orthorhombic C₆H₇O₂N₃ (P2₁2₁2₁); r2SCAN+D4; unit cell volume (Z = 4) 623.5 Å³
cubic LiIrAl₂ (Fm3̄m); PBE; conventional cell volume 220.3 Å³; number of formula units Z 4; volume per atom 13.77 Å³
hexagonal AlBN₂ (P6̄m2); LDA; volume of the conventional unit cell (4 atoms) 42.28 Å³
hexagonal Ba₃Fe₂ReO₉ (P6₃/mmc); r2SCAN; volume of the unit cell (30 atoms) 401.1 Å³